Calculated properties

Within r²SCAN+D3(BJ), AuS (P2<sub>1</sub>/c, #14) is found to have a unit cell volume of 162.0 Å³ and a number of atoms in the cell of 8.

Within DFT (r2SCAN), Sc<sub>8</sub>In<sub>7</sub>IrF<sub>48</sub> (R-3, #148) is found to have a unit cell volume (hexagonal axes) of 2880 Å³, a number of formula units Z of 3 and a volume per atom of 15.00 Å³.

LiLaGeP<sub>2</sub> (Pmmm, #47) was studied in DFT-PBE, where its unit cell volume (5 atoms) equals 98.02 Å³.

TiMo<sub>2</sub>Al<sub>2</sub> (P4/mbm, #127) was studied in DFT-PBEsol, where its unit cell volume (10 atoms) equals 152.4 Å³ and its volume per atom equals 15.24 Å³.